Computed values

Crystal; Space group; Functional; Reciprocal of the direction-averaged inverse hole effective mass [m₀]
Cs4BeAs2; R-3m; DFT-r2SCAN; 1.305